First-principles data

We ran r2SCAN+rVV10 shifted to the HSE06 gap on TbH2Br (R-3m) and found that its ordinary index n$_o$ at 589 nm (E ⊥ c) is 2.49 and its refractive index at 589 nm for light polarized along c is 2.24.
When Cu (111) on Na$_2$O (110) is calculated with r2SCAN+rVV10, the vertical distance across the interface is 2.38 Å.
When InNpS$_6$Sr$_2$ (P2$_1$/c, #14) is calculated with r2SCAN+rVV10, the modulus of the indium nuclear quadrupole coupling e²Qq/h is 57.8 MHz and the highest In NQR frequency is 9.63 MHz.
When CdS$_2$Zn (Pmc2$_1$, #26) is calculated with r2SCAN, the single-crystal elastic constant C44 is 21.4 GPa, the single-crystal elastic constant C55 is 20.1 GPa and the single-crystal elastic constant C66 is 21.3 GPa.
We ran r2SCAN on SrSnIrO6 (P-31c) and found that its single-crystal elastic constant C11 is 209 GPa, its single-crystal elastic constant C12 is 110 GPa, its single-crystal elastic constant C13 is 60.0 GPa, its single-crystal elastic constant C33 is 96.5 GPa, its single-crystal elastic constant C44 is 41.5 GPa and its single-crystal elastic constant C15 is 14.1 GPa.
When Ba4PdN (C2/m) is calculated with r2SCAN+rVV10, the basal spacing of the crystal is 7.47 Å and the shortest distance between atoms in adjacent layers is 4.84 Å.
When the C$_{\mathrm{N}}$ defect in Hf$_2$N$_2$S (P-3m1, #164) is calculated with r2SCAN with HSE06 band edges (remark: further charges may be stable), the (0/+2) defect level below the bottom of the conduction band is 1.51 eV, the (−1/0) defect level above the top of the valence band is 0.41 eV and the (−1/0) defect level below the bottom of the conduction band is 1.35 eV.
When Mo$_6$NiRu (Pm-3, #200) is calculated with HSE06, the frequency of the lowest Γ-point optical mode (negative values denote imaginary frequencies) is 82.18 cm-1.
When As$_2$ClO$_{10}$Tb$_5$ (C2/m, #12) is calculated with r2SCAN, the m* of holes at 16° from the a-axis is 3.1 m_0, the m$_h$* (16° from c*) is 6.3 m_0 and the hole effective mass along the b axis is 11 m_0.
When Sn3(PO4)F3 (R3) is calculated with r2SCAN, the ordinary refractive index is 1.838 and the refractive index for light polarized along the c axis is 1.834.
When Ca6Au5Ga (Immm) is calculated with r2SCAN, the single-crystal elastic constant C44 is 25.2 GPa, the single-crystal elastic constant C55 is 18.7 GPa and the single-crystal elastic constant C66 is 25.2 GPa.
We ran r2SCAN+U on Fe2TiO5 (Cmcm) and found that its shortest Ti–O distance is 1.85 Å and its shortest Fe–O distance is 1.93 Å.
When a (120)-oriented surface of BeGeN$_2$ (Pna2$_1$, #33) is calculated with r2SCAN, the VBM depth below vacuum is 5.5 eV.
We ran CCSD(T) embedded in RPA+ on Li$_{\mathrm{i}}$ migration in monoclinic O$_2$Zr (q=+1) (remark: this method missed its lab check) and found that its hopping barrier within the (1 0 0) plane is 1.17 eV.
When conduction electrons in Ba$_2$S$_2$Se$_2$Zr (I4/mmm, #139) is calculated with HSE06 + SOC, the thermopower S with 1e+18 carriers/cm³ at 900 K is -528 uV/K, the thermopower S with 1e+19 carriers/cm³ at 900 K is -345 uV/K and the thermopower S with 1e+20 carriers/cm³ at 900 K is -150 uV/K.
We ran r2SCAN on Nb$_4$Se$_8$Si (R3m, #160) and found that its Nb-projected mean phonon frequency is 192 cm-1, its Si-projected mean phonon frequency is 318 cm-1 and its Se-projected mean phonon frequency is 163 cm-1.